{"compound": "Zr3GaN", "space_group": "Cmcm", "method": "DFT (r2SCAN)", "longest Ga bond length in the first coordination shell [Å]": 2.966}